Calculated properties

HgCd3S3Se in P3m1; PBEsol; conventional cell volume (8 atoms) 206.6 Å³
Pd5Al in C2/m; PBEsol; conventional cell volume 172.2 Å³; number of formula units Z 2
Ni2VSi in Pmm2; PW91; conventional cell volume 46.85 Å³; number of atoms in the cell 4
Au2Mg3 in R-3m; MS0; conventional cell volume (hexagonal axes, 15 atoms) 291.7 Å³
Fe5Sn7 in I4mm; PBEsol; conventional cell volume 432.4 Å³; number of atoms in the cell 24
SnPbGe4Si10 in Amm2; PBEsol; conventional cell volume (32 atoms) 717.0 Å³
SrAg2Al in R3m; vdW-DF-cx; conventional cell volume (hexagonal axes) 295.4 Å³; number of atoms in the cell 12
CsAgCdSe2 in Cmme; SevenNet-0 (machine-learned potential); conventional cell volume (20 atoms) 667.2 Å³